Calculated properties

Calculations on TaNbC (space group P3m1) with r²SCAN yield a reflectivity for light of wavelength 450 nm of 49 %, a reflectivity for light of wavelength 550 nm of 51 %, a reflectivity for light of wavelength 633 nm of 51 % and a reflectivity for light of wavelength 650 nm of 52 %.
Calculations on FeGa (space group #166) with r²SCAN yield a reflectivity for light of wavelength 450 nm of 52 %, a reflectivity for light of wavelength 550 nm of 60 %, a reflectivity for light of wavelength 633 nm of 62 % and a reflectivity for light of wavelength 650 nm of 62 %.
Calculations on Zn₅Al₂ (space group #127) with r²SCAN yield a reflectivity for light of wavelength 450 nm of 84 %, a reflectivity for light of wavelength 550 nm of 84 %, a reflectivity for light of wavelength 633 nm of 85 % and a reflectivity for light of wavelength 650 nm of 85 %.
Calculations on La₃Pd₃Ga₈ (space group #71) with r²SCAN yield a reflectivity for light of wavelength 450 nm of 59 %, a reflectivity for light of wavelength 550 nm of 60 %, a reflectivity for light of wavelength 633 nm of 60 % and a reflectivity for light of wavelength 650 nm of 60 %.
Calculations on Ba₄ZnNb₃O₁₂ (space group #229) with r²SCAN yield a reflectivity for light of wavelength 450 nm of 16 %, a reflectivity for light of wavelength 550 nm of 14 %, a reflectivity for light of wavelength 633 nm of 12 % and a reflectivity for light of wavelength 650 nm of 11 %.
Calculations on SrZnP (space group #62) with r²SCAN yield a reflectivity for light of wavelength 450 nm of 36 %, a reflectivity for light of wavelength 550 nm of 27 %, a reflectivity for light of wavelength 633 nm of 24 % and a reflectivity for light of wavelength 650 nm of 24 %.
Calculations on NiCu (space group #194) with r²SCAN yield a reflectivity for light of wavelength 450 nm of 60 %, a reflectivity for light of wavelength 550 nm of 64 %, a reflectivity for light of wavelength 633 nm of 67 % and a reflectivity for light of wavelength 650 nm of 67 %.
With r²SCAN, we obtain for Hf₃Ru₃SiP₂ (space group #189) a reflectivity for light of wavelength 450 nm of 50 %, a reflectivity for light of wavelength 550 nm of 54 %, a reflectivity for light of wavelength 633 nm of 50 % and a reflectivity for light of wavelength 650 nm of 50 %.
Calculations on Y₄SiPS₂ (space group #10) with r²SCAN yield a reflectivity for light of wavelength 450 nm of 29 %, a reflectivity for light of wavelength 550 nm of 30 %, a reflectivity for light of wavelength 633 nm of 32 % and a reflectivity for light of wavelength 650 nm of 32 %.
Calculations on BaPd₅Ge₂ (space group #71) with r²SCAN yield a reflectivity for light of wavelength 450 nm of 52 %, a reflectivity for light of wavelength 550 nm of 53 %, a reflectivity for light of wavelength 633 nm of 55 % and a reflectivity for light of wavelength 650 nm of 55 %.
With r²SCAN, we obtain for LaYAu₂ (space group #123) a reflectivity for light of wavelength 450 nm of 46 %, a reflectivity for light of wavelength 550 nm of 59 %, a reflectivity for light of wavelength 633 nm of 53 % and a reflectivity for light of wavelength 650 nm of 53 %.
Calculations on TmCo₆Ge₆ (space group #191) with r²SCAN yield a reflectivity for light of wavelength 450 nm of 48 %, a reflectivity for light of wavelength 550 nm of 46 %, a reflectivity for light of wavelength 633 nm of 45 % and a reflectivity for light of wavelength 650 nm of 45 %.
Calculations on Zr₄AlN₂ (space group #63) with r²SCAN yield a reflectivity for light of wavelength 450 nm of 47 %, a reflectivity for light of wavelength 550 nm of 48 %, a reflectivity for light of wavelength 633 nm of 50 % and a reflectivity for light of wavelength 650 nm of 50 %.
With r²SCAN, we obtain for MgGa₂ (space group #191) a reflectivity for light of wavelength 450 nm of 83 %, a reflectivity for light of wavelength 550 nm of 88 %, a reflectivity for light of wavelength 633 nm of 89 % and a reflectivity for light of wavelength 650 nm of 88 %.
Calculations on Ca2TiIr4Ge3 (space group P-4m2) with r²SCAN yield a reflectivity for light of wavelength 450 nm of 47 %, a reflectivity for light of wavelength 550 nm of 44 %, a reflectivity for light of wavelength 633 nm of 52 % and a reflectivity for light of wavelength 650 nm of 52 %.
Calculations on Ba₂SrLaS₄ (space group #10) with r²SCAN+rVV10 yield a reflectivity for light of wavelength 450 nm of 12 %, a reflectivity for light of wavelength 550 nm of 7 %, a reflectivity for light of wavelength 633 nm of 5 % and a reflectivity for light of wavelength 650 nm of 5 %.